Simulation summary

| Formula | Space group | Theory | Result |
|---|---|---|---|
| Ba₂MgB₂O₆ | R3̄m, no. 166 | r2SCAN+rVV10 | unit cell volume (hexagonal axes, 33 atoms) 404.6 Å³ |
| scheelite-type BiLiF₄ | - | SevenNet-0 (machine-learned potential) | unit cell volume (24 atoms) 325.5 Å³; volume per atom 13.56 Å³ |